HSEsol run on KNaAl2S4 in I422, no. 97 finished: net moment = 0.00 μB/atom
r²SCAN run on Zn4P2Se in P4_2/nmc, no. 137 finished: net moment = 0.00 μB/atom
r²SCAN run on Li3RhH4 in I4/mmm, no. 139 finished: net moment = 0.00 μB/atom
r²SCAN run on RhO(OH) in Pmn2_1, no. 31 finished: net moment = 0.00 μB/atom
r2SCAN+rVV10 run on Nb9Se in P2_1/m, no. 11 finished: net moment = 0.00 μB/atom
r²SCAN run on TlAuS2 in I-42d, no. 122 finished: net moment = 0.00 μB/atom
r²SCAN run on AlTaO4 in F-43m, no. 216 finished: net moment = 0.00 μB/atom
r2SCAN+rVV10 run on Pt2H in R3m, no. 160 finished: net moment = 0.00 μB/atom